{"formula": "CdSe–Cd0.4375Mg0.5625Se heterointerface, coherently strained to (001)-oriented ZnTe", "xc": "HSE06 + SOC", "conduction band offset of Cd0.4375Mg0.5625Se with respect to CdSe [eV]": 0.666, "valence band offset of CdSe with respect to Cd0.4375Mg0.5625Se [eV]": 0.371, "calculated bandgap of CdSe [eV]": 1.38, "calculated bandgap of Cd0.4375Mg0.5625Se [eV]": 2.42}
{"formula": "KTa0.75Nb0.25O3–Ba0.5Sr0.5Zr0.25Ti0.75O3 heterointerface, coherently strained to (001)-oriented Ba0.5Sr0.5Zr0.25Ti0.75O3", "xc": "a dielectric-dependent hybrid + SOC", "valence band offset of KTa0.75Nb0.25O3 with respect to Ba0.5Sr0.5Zr0.25Ti0.75O3 [eV]": -0.214, "calculated bandgap of KTa0.75Nb0.25O3 [eV]": 3.424, "calculated bandgap of Ba0.5Sr0.5Zr0.25Ti0.75O3 [eV]": 3.492}
{"formula": "Pb2ScPaO6", "sg": "C2/m, No. 12", "xc": "r²SCAN", "mh* (5° from c) [m0]": 0.68, "hole effective mass along the b axis [m0]": 0.81, "effective mass of holes at 5° to the bc-plane normal [m0]": 1.1}
{"formula": "In2SiTe(102)", "sg": "I-42d, No. 122", "xc": "r²SCAN", "γ_surf [J/m²]": 0.6}